Calculated properties

Task: estimate the DFT (r2SCAN) result for niobium cobalt aluminum antimonide (Nb2Co2AlSb) (space group I-42d).
Answer: maximum polar LO phonon wavenumber 350 cm^-1